| compound | space group | case | theory | remark | result |
|---|---|---|---|---|---|
| Ca2 O6 Pt1 Sn1 | P21/c, #14 | V_Ca | DD-RSH-CAM | further charges may be stable | (-1/-2) charge transition level above the VBM 1.27 eV; (-1/-2) charge transition level below the CBM 2.43 eV |
| melt-quenched amorphous In2O3–HfO2 (70.9 mol% In2O3, 29.1 mol% HfO2) | - | - | r2SCAN+rVV10 | a learned potential made the glass | dens. 7.277 g/cc; elastic modulus 113.539 GPa; avg. CN of cations 5.753; mean bond length 2.150 Å; energy of formation -2.146 eV atom⁻¹ |
| Rb1 Se2 Tb1 | R-3m, #166 | cell and ions relaxed in r2SCAN+rVV10 | PBE0 | 4f levels left out | theoretical lowest direct bandgap 4.19 eV |
| Zn2SnSiP4 | I-4 | - | DFT (r2SCAN) | - | mean Zn on-site force constant 111 N/m; mean Sn on-site force constant 200 N/m; mean Si on-site force constant 235 N/m; mean P on-site force constant 191 N/m |